Simulation summary

* PbHfS₃ (R-3c): HSE06 unit cell volume (hexagonal axes) 694.5 Å³, number of atoms in the cell 30, volume per atom 23.15 Å³
* Hf2FeRh (P4/mmm): r2SCAN unit-cell volume (4 atoms) 65.76 Å³, volume per atom 16.44 Å³